Simulation summary

tetragonal YCuZnGe₂ (space group I4mm)
functional: PET-OMat-S (machine-learned potential)
average volume per atom: 18.4 Å^3/atom